Within r²SCAN, Zn20O19 in Pm, no. 6 (partner: Pt(111)) is found to have a r2SCAN work of adhesion to Pt(111) of 1.35 J/m².